First-principles data

Compound  Symmetry  System  Method  Result
Mg17Ga12  I-43m  -  r²SCAN  computed band gap 0.00 eV
orthorhombic MnZrSnSe3  Cmcm  -  r2SCAN+rVV10  net magnetization 0.00 μB per atom
MAX-phase Cr2AlC  -  -  rev-vdW-DF2  elastic stiffness c33 356 GPa; elastic stiffness c44 136 GPa; elastic stiffness c66 142 GPa
In5Ge  Cmmm  -  r²SCAN  partial DOS of In 5s states at E_F per eV and In atom 0.12; partial DOS of In 5p states at E_F per eV and In atom 0.29; partial DOS of Ge 4s states at E_F per eV and Ge atom 0.067; partial DOS of Ge 4p states at E_F per eV and Ge atom 0.46
trigonal CsSb(SO4)2  P-3  -  r²SCAN  ¹²¹Sb quadrupole coupling constant 0.44 mm/s
orthorhombic Pd3S  Cmcm  electron carriers  HSE06 + spin-orbit coupling  Seebeck coefficient α for a doping density of 1e+18/cm³ at 900 K 1 μV K⁻¹; Seebeck coefficient α for a doping density of 1e+19/cm³ at 900 K 0 μV K⁻¹; Seebeck coefficient α for a doping density of 1e+20/cm³ at 900 K -1 μV K⁻¹; Seebeck coefficient α for a doping density of 1e+21/cm³ at 900 K -14 μV K⁻¹
(101)-oriented tetragonal K2FeP2O7 surface  P-421m  terminated by a half layer of O over K, a half layer of O and PO, from the bulk band edges  HSE  surface electron affinity χ 0.91 eV
orthorhombic Mg6PdPt5  Cmmm  -  r²SCAN  real part of the dielectric constant at a wavelength of 633 nm -11; imaginary permittivity ε″ at 633 nm 16
Mg2GaPN4  Pmn21  at 600 K  r²SCAN  grain-interior phonon thermal conductivity parallel to a at 100 nm grain size 12 W/m·K; lattice thermal conductivity along the b axis within a single 100 nm grain 7.1 W/m·K; κ_L ∥ c (within one 100 nm grain) 11 W/m·K
K3HSe2O8  C2/c  holes  HSE06 + spin-orbit coupling  maximum S²σ/τ at 300 K 6.6 ×10¹⁰ W/(m K² s); maximum S²σ/τ at 600 K 8.3 ×10¹⁰ W/(m K² s)
orthorhombic Sc4MgIn3  Pmma  -  r²SCAN  net magnetization 0.00 μB per atom
monoclinic KNa2SnF8  P2/m  -  r²SCAN  mean atoms-in-molecules (AIM) basin volume for K 20.1 Å³; mean atoms-in-molecules (AIM) basin volume for Na 8.4 Å³; mean atoms-in-molecules (AIM) basin volume for Sn 9.3 Å³; mean atoms-in-molecules (AIM) basin volume for F 17.0 Å³
cubic RuIrZnGa  F-43m  -  r²SCAN  slope of ln(magnetic moment) vs. ln(volume) 15.3; bulk modulus under hydrostatic loading 228 GPa
triclinic NBrCl  P-1  -  r2SCAN+rVV10  Bader partial charge averaged over N sites -0.01 e; Bader partial charge averaged over Br sites 0.20 e; Bader partial charge averaged over Cl sites -0.18 e
orthorhombic Sr3As4  Fdd2  Te_As, 16b site (0.09, 0.33, 0.48), under growth conditions most favorable to the defect  r2SCAN+rVV10 with HSE06 band edges  ΔE_f(q = +1) with the Fermi energy at the VBM 0.47 eV; ΔE_f(q = 0) with the Fermi energy at the VBM 1.00 eV; ΔE_f(q = -1) with the Fermi energy at the VBM 1.80 eV
Li2S(110)/CuInS2(101) interface, coincidence cell 2  -  -  r2SCAN+rVV10  work per unit area to separate the interface into two free surfaces 0.552 J/m^2; shortest interatomic distance across the interface 2.32 Å; interface dipole barrier -1.06 eV